[r²SCAN] tetragonal TaCo2Al (P4/mmm): cell volume V = 50.25 Å³, number of atoms in the cell = 4, volume per atom = 12.56 Å³
[r²SCAN] cubic titanium monohydride (Fm-3m): cell volume (Z = 4) = 73.12 Å³
[LDA] rock-salt cadmium monosulfide (Fm-3m): volume of the unit cell (Z = 4) = 153.6 Å³, volume per atom = 19.20 Å³
[HSE] hexagonal MgPd2Ga (P63/mmc): unit cell volume (Z = 2) = 133.6 Å³
[r²SCAN] Ag8InAl2 (P-1): unit cell volume = 195.8 Å³, number of atoms in the cell = 11, volume per atom = 17.80 Å³
[GGA-PBEsol] tetragonal ScAg2 (I4/mmm): unit-cell volume (6 atoms) = 108.0 Å³
[SevenNet-l3i5 (machine-learned potential)] NbRu5NiAl5 (I-4m2): cell volume V (24 atoms) = 333.4 Å³
[GGA-PBE] FeNiB2 (Pmn21): unit cell volume = 63.62 Å³, number of formula units Z = 2, volume per atom = 7.953 Å³
[GGA-PBE] tetragonal SrYGaO4 (I4mm): unit cell volume = 180.1 Å³, number of atoms in the cell = 14, volume per atom = 12.87 Å³
[PET-OMat-S (machine-learned potential)] monoclinic HfTiNb2Co2Si4 (Cm): conventional cell volume = 290.2 Å³, number of formula units Z = 2
[r²SCAN] monoclinic Mg2Zr (C2/m): unit cell volume = 268.7 Å³, number of atoms in the cell = 12, volume per atom = 22.39 Å³
[PBE+U] zinc-blende copper monobromide: volume of the conventional unit cell = 202.7 Å³, number of atoms in the cell = 8, volume per atom = 25.34 Å³